Simulation summary

Task: estimate the r²SCAN result for MoV6 in P-1.
Answer: unit cell volume 95.30 Å³ and number of formula units Z 1

Task: estimate the PET-OMAD-S (machine-learned potential) result for diamond-cubic germanium.
Answer: unit cell volume 182.4 Å³ and number of atoms in the cell 8

Q: What does r²SCAN give for SnCr3 in Pm-3n?
A: The unit cell volume (8 atoms) is 107.6 Å³.

Task: estimate the r²SCAN result for Ra2UO2(PO4)2 in C2/m.
Answer: conventional cell volume 497.4 Å³, number of formula units Z 2 and volume per atom 16.58 Å³

Q: What does GGA-PBEsol give for ScAcSeO6 in P312?
A: The unit cell volume is 123.0 Å³ and the number of atoms in the cell is 9.

Task: estimate the r²SCAN result for MgVPt2 in P4/mmm.
Answer: unit-cell volume 59.92 Å³ and number of atoms in the cell 4

Task: estimate the r²SCAN result for YCsS2 in R-3m.
Answer: cell volume (hexagonal axes) 349.9 Å³, number of atoms in the cell 12 and volume per atom 29.16 Å³

Q: What does r²SCAN+D3(BJ) give for bismuth telluroiodide (BiTeI) in P3m1?
A: The unit cell volume (Z = 1) is 115.7 Å³.